Simulation summary

Task: estimate the DFT-HSE06 result for the (Ga_Zn + Vac_O) complex in GaInO4Zn [#10] (an ordered alloy) (remark: shallow levels aren't counted).
Answer: highest stable charge state q_max 3 e and lowest stable charge state 1 e

Q: What does DFT-HSE06 give for S on O's site next to interstitial H in monoclinic HfO2 [P21/c] (remark: S_O–H_i(+7) is lower with its parts further apart; S_O–H_i(+7) may not be converged; a level of S_O–H_i may be missing; shallow levels aren't counted)?
A: The highest stable charge state q_max is 7 e.

Q: What does DFT-HSE06 give for the (Vac_Al + H_i) complex in wurtzite AlN [#186] (remark: shallow levels aren't counted)?
A: The highest stable charge state q_max is 1 e and the lowest stable charge state is -2 e.

Q: What does DFT-HSE06 give for Nb on Zr's site next to interstitial F in monoclinic ZrO2 [P21/c] (remark: Nb_Zr–F_i(+2) can rearrange into a lower defect; Nb_Zr–F_i(+2) is lower with its parts further apart; Nb_Zr–F_i can rearrange into a lower defect; the host may rearrange around Nb_Zr–F_i(+2); shallow levels aren't counted)?
A: The highest stable charge state q_max is 2 e.

Task: estimate the DFT-HSE06 result for the (La_Zr + Y_Zr) complex in ordered Hf0.5Zr0.5O2 [#7] (an ordered alloy) (remark: the host may rearrange around La_Zr–Y_Zr(+2); shallow levels aren't counted).
Answer: highest stable charge state q_max 2 e